Calculated properties

1. V3Cr5Ag2 in P4/nmm: r2SCAN unit cell volume (40 atoms) 561.2 Å³